Simulation summary

| Compound | Symmetry | Theory | Remark | Result |
|---|---|---|---|---|
| CsNbS3 | Amm2 | GGA-PBEsol | doubtful | lattice constant b 7.683 Å; unit-cell parameter c 8.361 Å |
| monoclinic LiAuH₂S₂ | Pm, monoclinic | GGA-PBEsol | doubtful | lattice constant b 4.277 Å |